BaPa2VN5 (Immm) by r2SCAN => shear modulus 100 GPa, Young's modulus E 255 GPa
ZrZn2Al2 (Cmmm) by r2SCAN => shear modulus 68.9 GPa, Young's modulus E 170 GPa